BiTlSeTe (space group P-6m2) | HSE06 | bulk modulus K: 35 GPa
MgAgZn₂Se₄ (space group Ama2) | r2SCAN | bulk modulus K: 57 GPa
PdRh₂Se₄ (space group Fd-3m) | r2SCAN | bulk modulus K: 108 GPa
LiPbBi (space group P4/nmm) | PBEsol | bulk modulus K: 39 GPa
Tl2TeI6 (space group P21/c) | r2SCAN+rVV10 | bulk modulus K: 16 GPa
Ni₂Ge (space group P6₃/mmc) | r2SCAN | bulk modulus K: 198 GPa
Pr₄N₂Se₃ (space group C2/c) | r2SCAN | bulk modulus K: 69 GPa
SrGe₂P₂ (space group R-3m) | r2SCAN+rVV10 | bulk modulus K: 58 GPa
MnFeGa (space group Pnma) | r2SCAN | bulk modulus K: 126 GPa
TiTa₂C₂ (space group R-3m) | r2SCAN | bulk modulus K: 262 GPa
ZrRh₂IrB (space group P4/mmm) | r2SCAN | bulk modulus K: 249 GPa
ScMg₄In₅ (space group P4/mmm) | r2SCAN | bulk modulus K: 52 GPa